## NiFe (#221)
DFT-LDA results
volume of the unit cell (Z = 1): 21.23 Å³
volume per atom: 10.62 Å³

## K2UTcO6 (P4/mbm)
r2SCAN meta-GGA results
volume of the conventional unit cell (20 atoms): 269.6 Å³
volume per atom: 13.48 Å³

## ordered Cd0.125Hg0.5Zn0.375Te (#156)
OFR2 results
volume of the unit cell: 512.6 Å³
number of atoms in the cell: 16

## sodium strontium orthoborate (NaSrBO3) (#14)
r2SCAN meta-GGA results
unit cell volume (24 atoms): 291.4 Å³
volume per atom: 12.14 Å³

## Ni3SiGe3 (#8)
DFT (PBEsol) results
unit cell volume: 193.3 Å³
number of formula units Z: 2
volume per atom: 13.81 Å³

## PdAu2 (#12)
EAM (force field) results
conventional cell volume: 194.5 Å³
number of formula units Z: 4
volume per atom: 16.21 Å³

## La4AgHgCu2Sb8 (#121)
DFT (PBE) results
unit cell volume (32 atoms): 844.6 Å³

## niobium indium carbide MAX phase
r2SCAN meta-GGA results
cell volume: 126.6 Å³
number of atoms in the cell: 8

## Y3Ni3Al (#63)
r2SCAN meta-GGA results
conventional cell volume: 535.6 Å³
number of formula units Z: 4

## Cu3Mn3O8 (#166)
r2SCAN meta-GGA results
unit cell volume (hexagonal axes): 422.9 Å³
number of formula units Z: 3
volume per atom: 10.07 Å³

## Ni5BeB2 (#140)
r2SCAN meta-GGA results
unit cell volume: 279.4 Å³
number of formula units Z: 4

## NaNb2O4Br3 (#35)
r2SCAN+rVV10 results
unit cell volume: 424.2 Å³
number of formula units Z: 2

## Yb2RbTlS2Se2 (#160)
PET-OMat-S (machine-learned potential) results
unit cell volume (hexagonal axes): 666.7 Å³
number of formula units Z: 3

## Ba3GeO (#221)
r2SCAN+rVV10 results
unit cell volume: 152.8 Å³
number of formula units Z: 1

## PbCu3Ti2O7 (#193)
r2SCAN meta-GGA results
volume of the unit cell (26 atoms): 314.9 Å³

## CrMn2Fe (#225)
DFT (PBEsol) results
remark: doubtful
volume of the unit cell (16 atoms): 173.1 Å³

## C20H30F6FeP (#12)
r2SCAN+rVV10 results
volume of the unit cell: 998.8 Å³
number of atoms in the cell: 116

## ScNbH2 (#47)
DFT (PBEsol) results
cell volume V (4 atoms): 45.24 Å³
volume per atom: 11.31 Å³

## Al6NP5 (P3m1)
DFT (PBEsol) results
unit cell volume (Z = 1): 224.3 Å³
volume per atom: 18.69 Å³

## HfCu2Zn (Fm-3m)
PET-OMAD-S (machine-learned potential) results
unit cell volume (16 atoms): 225.8 Å³

## ordered Ta0.5Nb0.5VO5 (#6)
r2SCAN meta-GGA results
volume of the conventional unit cell (14 atoms): 172.9 Å³

## Li2Mn2Si4O11 (#2)
r2SCAN+U results
unit cell volume: 432.4 Å³
number of atoms in the cell: 38

## yttrium tantalate (YTaO4) (#119)
HSE06 hybrid DFT results
volume of the conventional unit cell (Z = 2): 175.6 Å³

## Cs4Ni3FeO8 (#8)
r2SCAN+U results
conventional cell volume (32 atoms): 611.2 Å³
volume per atom: 19.10 Å³